At the r2SCAN+rVV10 level, the 189Os Mössbauer spectrum of OsK2Br6 in C2/m shows an isomer shift against a source of ¹⁸⁹Ir (Os) of 1.02 mm/s. According to DFT-r2SCAN, the 189Os Mössbauer spectrum of OsCe6Br10 in P-1 has an isomer shift against a source of ¹⁸⁹Ir (Os) of -3.21 mm/s. At the DFT-r2SCAN level, the 189Os Mössbauer spectrum of OsPaFeO6 in C2/c shows an isomer shift against a source of ¹⁸⁹Ir (Os) of 0.23 mm/s. According to DFT-r2SCAN, the 189Os Mössbauer spectrum of Zn2OsSc3 in Cmmm has an isomer shift against a source of ¹⁸⁹Ir (Os) of -1.34 mm/s.